DFT results

La2O6SnZn (space group R-3) | r2SCAN | total spin moment per formula unit: 0.00 μB
CsCuSe4 (space group P2_12_12_1) | r²SCAN+rVV10 | total spin moment per formula unit: 0.00 μB
Au4I5Br (space group P1) | r²SCAN+rVV10 | total spin moment per formula unit: 0.00 μB
AlAuCo (space group F-43m) | SOGGA (remark: not the ground state) | total spin moment per formula unit: 1.40 μB
Hf2O5Se2Y2 (space group I4/mmm) | r²SCAN+rVV10 | total spin moment per formula unit: 0.00 μB
Rb2PuI4Cl2 (space group C2/m) | r²SCAN+U | total spin moment per formula unit: 0.00 μB
CaSe4Y2 (space group P2/m) | r2SCAN | total spin moment per formula unit: 0.00 μB
O4SnTi (space group Cmmm) | r2SCAN | total spin moment per formula unit: 0.00 μB
Ag5Au3Si2 (space group Pmma) | r2SCAN | total spin moment per formula unit: 0.00 μB
La2NiO4 (space group I4/mmm) | r²SCAN+U | total spin moment per formula unit: 0.00 μB
GaGeNa (space group P6_3/mmc) | r2SCAN | total spin moment per formula unit: 0.00 μB
Be5I2Se4 (space group P-4m2) | r²SCAN+rVV10 | total spin moment per formula unit: 0.00 μB
CrSn2 (space group P6_222) | PBEsol (remark: another spin order may be lower) | total spin moment per formula unit: 2.42 μB
ClHY (space group P4/nmm) | r²SCAN+rVV10 (remark: the magnetic order is undecided) | total spin moment per formula unit: 0.00 μB
Cr2NiP (space group I-4) | r2SCAN | total spin moment per formula unit: 0.00 μB
Cs2F6TlV (space group Fm-3m) | PBE | total spin moment per formula unit: 2.0 μB
CoGa4Pd7 (space group P2_1/m) | r2SCAN | total spin moment per formula unit: 0.00 μB
LiMn2O8Ti3 (space group C2/m) | r2SCAN | total spin moment per formula unit: 0.00 μB
Mg2O8Ru3 (space group C2/m) | r²SCAN+U (remark: the magnetic order is undecided) | total spin moment per formula unit: 2.00 μB
Cl4N4Pt (space group I4/m) | r²SCAN+D4 | total spin moment per formula unit: 0.00 μB
Ca3NaNb4O12 (space group Pmmn) | r2SCAN | total spin moment per formula unit: 0.00 μB
Na2TlCrF8 (space group Cmmm) | r²SCAN+U | total spin moment per formula unit: 0.00 μB
MgCu2Zn3O6 (space group P31m) | PBEsol (remark: another spin order may be lower) | total spin moment per formula unit: 1.97 μB
BiCrO7Sc (space group P-3) | r²SCAN+rVV10 | total spin moment per formula unit: 0.00 μB